First-principles data

Task: estimate the r2SCAN+rVV10 shifted to the HSE06 gap result for C₈H₁₁Cl₂NPtSe (No. 2).
Answer: refractive index at long wavelengths 1.88, electronic permittivity 3.55, refractive index at 589 nm 1.93, birefringence at long wavelengths 0.193, birefringence at 589 nm 0.218 and Abbe number 26

Q: What does r2SCAN shifted to the HSE06 gap give for ErCuW2O8 (P2/c)?
A: The refractive index at long wavelengths is 2.42, the electronic permittivity is 5.84, the refractive index at 589 nm is 2.78, the birefringence at long wavelengths is 0.334, the birefringence at 589 nm is 0.553 and the onset of direct absorption at 1 per μm is 2.29 eV.

Task: estimate the r2SCAN+rVV10 shifted to the HSE06 gap result for C₁₆H₁₂O₂S₂ (No. 14).
Answer: refractive index at long wavelengths 1.95, electronic permittivity 3.81, refractive index at 589 nm 2.06, birefringence at long wavelengths 0.584, birefringence at 589 nm 0.713 and Abbe number 9.9

Q: What does r2SCAN shifted to the HSE06 gap give for Ba2Si (Fm-3m)?
A: The refractive index at long wavelengths is 4.04, the electronic permittivity is 16.3, the refractive index at 589 nm is 3.39, the onset of direct absorption at 1 per μm is 0.40 eV, the theoretical onset above band gap is 0.01 eV and the onset of direct absorption at 10 per μm is 0.72 eV.

Q: What does r2SCAN shifted to the HSE06 gap give for Cu₂ZnTeO₆ (No. 15)?
A: The refractive index at long wavelengths is 2.05, the electronic permittivity is 4.19, the refractive index at 589 nm is 2.16, the birefringence at long wavelengths is 0.179, the birefringence at 589 nm is 0.262 and the Abbe number is 9.7.

Q: What does r2SCAN shifted to the HSE06 gap + spin-orbit coupling give for ordered Cd₀.₈₇₅Zn₀.₁₂₅Te (No. 216)?
A: The refractive index at long wavelengths is 2.70, the electronic permittivity is 7.28, the refractive index at 589 nm is 3.02, the onset of direct absorption at 1 per μm is 1.42 eV, the theoretical onset above band gap is 0.08 eV and the onset of direct absorption at 10 per μm is 2.79 eV.

Q: What does r2SCAN+U shifted to the HSE06 gap give for Fe₉Ti₃O₁₆ (No. 2)?
A: The refractive index at long wavelengths is 2.31, the electronic permittivity is 5.33, the refractive index at 589 nm is 2.58, the birefringence at long wavelengths is 0.062, the birefringence at 589 nm is 0.110 and the onset of direct absorption at 1 per μm is 1.87 eV.

Task: estimate the r2SCAN+rVV10 shifted to the HSE06 gap result for Li₂SrPbCl₆ (No. 146).
Answer: refractive index at long wavelengths 1.85, electronic permittivity 3.42, refractive index at 589 nm 1.89, birefringence at long wavelengths 0.032, birefringence at 589 nm 0.035 and Abbe number 30

Q: What does r2SCAN+U+rVV10 shifted to the HSE06 gap give for V₆O₅F₁₉ (No. 1)?
A: The refractive index at long wavelengths is 1.82, the electronic permittivity is 3.32, the refractive index at 589 nm is 1.86, the birefringence at long wavelengths is 0.201, the birefringence at 589 nm is 0.216 and the Abbe number is 29.

Task: estimate the r2SCAN+rVV10 shifted to the HSE06 gap result for MgHg4S5 (I-4m2).
Answer: refractive index at long wavelengths 2.72, electronic permittivity 7.39, refractive index at 589 nm 2.66, birefringence at long wavelengths 0.053, birefringence at 589 nm 0.121 and onset of direct absorption at 1 per μm 0.98 eV

Task: estimate the r2SCAN shifted to the HSE06 gap result for Al₂VO₄(OH)₃ (No. 12).
Answer: refractive index at long wavelengths 1.74, electronic permittivity 3.02, refractive index at 589 nm 1.77, birefringence at long wavelengths 0.035, birefringence at 589 nm 0.039 and Abbe number 32

Task: estimate the r2SCAN shifted to the HSE06 gap result for Yb₂Ti₂O₇ (No. 227).
Answer: refractive index at long wavelengths 2.07, electronic permittivity 4.29, refractive index at 589 nm 2.11, Abbe number 40, onset of direct absorption at 1 per μm 4.32 eV and theoretical onset above band gap 0.17 eV